r²SCAN run on Nb2V3Mn (P63/mmc) finished: average volume of niobium atoms by Bader partitioning = 16.6 Å^3, average volume of vanadium atoms by Bader partitioning = 13.0 Å^3, average volume of manganese atoms by Bader partitioning = 16.2 Å^3
HSE06 run on Mn8Sn (I4/mmm), +1% strain applied along the [001] axis finished: cell volume per atom = 11.3 Å3/atom